{"formula": "ULi2Cs3Br9", "sg": "P-3m1, #164", "xc": "HSE06", "calculated direct gap E_g^dir [eV]": 3.10}
{"formula": "Ag2IF·H2O", "sg": "P21", "xc": "HSE06", "electronic dielectric constant": 4.21, "index of refraction (n)": 2.05, "linear birefringence": 0.345, "reflectivity below the band gap": 0.119, "electronic part of the polarisability (α_el) [Å³ per formula unit]": 13.5}
{"formula": "Nb2TaTi2B6", "sg": "Cmmm, #65", "xc": "r2SCAN", "B_0 [GPa]": 264}
{"formula": "Ti3NbAu2C2", "sg": "P3m1", "xc": "r2SCAN", "formation energy per atom [eV/atom]": -0.7}
{"formula": "WTa3Te2S6", "sg": "Imm2, #44", "xc": "r2SCAN+rVV10", "ρλ figure of merit along the worst transport axis [×10⁻¹⁶ Ω m²]": 926}
{"formula": "Mn5Co3O16", "sg": "Cm, #8", "xc": "r2SCAN+U", "effective valence band density of states (300 K) [cm^-3]": 1.6e+20, "splitting between the top valence band and the next same-spin band [eV]": 0.16, "magnitude of the VBM offset between spin channels [eV]": 0.17}
{"formula": "Nb2CoC2", "sg": "I4/mmm", "xc": "r2SCAN", "decomposition energy (negative if stable) [meV atom⁻¹]": 22, "electronic density of states at the Fermi level N(E_F) [per eV per atom]": 0.27}
{"formula": "SrCuCoF6", "sg": "C2", "xc": "r2SCAN+U", "energy above the convex hull [meV atom⁻¹]": 47, "mass density [g/cm³]": 4.20}
{"formula": "Ho2SiO4S", "sg": "Pbcm, #57", "xc": "r2SCAN", "electronic dielectric constant": 4.30, "lattice contribution to the static dielectric constant": 11.4, "index of refraction (n)": 2.07, "linear birefringence": 0.039, "reflectivity below the band gap": 0.122, "electronic part of the polarisability (α_el) [Å³ per formula unit]": 13.7}
{"formula": "SrBaF4", "sg": "R-3m, #166", "xc": "r2SCAN + SOC", "spin-splitting energy ΔE (VB) [meV]": 0.00, "coefficient α of the SOC-induced valence-band spin splitting [eV Å]": 0.00, "conduction band spin-splitting energy [meV]": 0.00, "conduction-band spin-splitting coefficient α [eV Å]": 0.00}
{"formula": "calcium thioaluminate (CaAl2S4)", "sg": "Cccm, #66", "xc": "r2SCAN", "density of states effective mass for electrons [m_e]": 1.0, "effective DOS N_c (T = 300 K) [cm^-3]": 2.5e+19, "energy distance from the lowest conduction band to the next [eV]": 0.36, "hole effective mass m_h* [m_e]": 0.91, "hole density-of-states effective mass [m_e]": 2.2, "effective valence band density of states (300 K) [cm^-3]": 8.4e+19}
{"formula": "Sr2CdSnCl8", "sg": "P2/m", "xc": "r2SCAN+rVV10 shifted to the HSE06 gap", "principal refractive index at 589 nm (43° from a)": 1.83, "refractive index at 589 nm at 43° to the c axis": 1.86, "refractive index along the b axis at 589 nm": 1.90}